DFT results

a learned potential, quasi-harmonic to first order, at constant pressure, on a structure that the potential relaxed and DFT didn't gives YCoC in P42/mmc a constant-pressure heat capacity at 300 K from a machine-learning potential of 60.3 J/(mol K).

r²SCAN predicts that Hf4Fe2In3Sn2 in P2/m has an energy above hull (E_hull) of 55 meV atom⁻¹, a cohesive energy per atom of 4.65 eV/atom, an electronic density of states at the Fermi level N(EF) of 0.33 per eV per atom, a bare linear specific-heat coefficient γb of 8.6 mJ/(mol K²), a density of 10.55 g/cm3 and a formation energy with SOC of -0.245 eV/atom.

PBEsol+DMFT predicts that the (10-11) surface of Ta12Cr in R-3m (9.2 Å film) has a Sommerfeld constant of 37.09 mJ/(mol K²).

r²SCAN predicts that Pd4Cu3Sb in Pmma has an energy above hull (E_hull) of 23 meV atom⁻¹, a cohesive energy per atom of 4.07 eV/atom, an electronic density of states at the Fermi level N(EF) of 0.32 per eV per atom, a bare linear specific-heat coefficient γb of 6.08 mJ/(mol K²), a density of 10.67 g/cm3 and a formation energy with SOC of -0.239 eV/atom.

PBEsol+DMFT predicts that Fe2CoMn3 in P2/m (pressure: 4 GPa) has a Sommerfeld constant of 37.200 mJ/(mol K²).

PBEsol+DMFT gives the (110) surface of TiAgZnIn in P4mm (4.2 Å film) a Sommerfeld constant of 25.220 mJ/(mol K²).

r2SCAN+U predicts that CoTi4(PO4)6 in R-3 has a vib. entropy (50 K) of 32 J/(mol K), a vib. entropy (100 K) of 122 J/(mol K), a vib. entropy (200 K) of 343 J/(mol K), a vib. entropy (298 K) of 539 J/(mol K), a vib. entropy (600 K) of 1001 J/(mol K) and a vib. entropy (1000 K) of 1407 J/(mol K).

r²SCAN predicts that Mg5In2Sn4 in P2/m has an energy above hull (E_hull) of 169 meV atom⁻¹, a cohesive energy per atom of 2.41 eV/atom, an electronic density of states at the Fermi level N(EF) of 0.41 per eV per atom, a bare linear specific-heat coefficient γb of 10.6 mJ/(mol K²), a density of 4.98 g/cm3 and a formation energy with SOC of -0.008 eV/atom.

r2SCAN+U, harmonic predicts that Cu2Ta4O11 in C2/c has a first phononic bandgap edge ratio f_upper/f_lower from r2SCAN+U (1 when there is no gap) of 1, a r2SCAN+U ZPE of 66.5 meV atom⁻¹ and a phonon entropy at 298 K calculated with r²SCAN+U of 371 J/(mol K).

r²SCAN gives Na3Cr3TaSe8 in R-3m an energy above hull (E_hull) of 40 meV atom⁻¹, a cohesive energy per atom of 3.82 eV/atom, an electronic density of states at the Fermi level N(EF) of 0.17 per eV per atom, a bare linear specific-heat coefficient γb of 5.9 mJ/(mol K²), a density of 5.17 g/cm3 and a formation energy with SOC of -1.032 eV/atom.

r²SCAN predicts that Ag3GeSe2S2 in C2 has a CV at 50 K of 84.0 J/(mol K), a CV at 100 K of 136.8 J/(mol K), a CV at 200 K of 176.8 J/(mol K), a CV at 298 K of 188.8 J/(mol K), a CV at 600 K of 196.8 J/(mol K) and a CV at 1000 K of 198.4 J/(mol K).

r²SCAN gives Ba3ZnIr2O9 in P63/mmc a vib. entropy (50 K) of 36 J/(mol K), a vib. entropy (100 K) of 117 J/(mol K), a vib. entropy (200 K) of 267 J/(mol K), a vib. entropy (298 K) of 382 J/(mol K), a vib. entropy (600 K) of 618 J/(mol K) and a vib. entropy (1000 K) of 802 J/(mol K).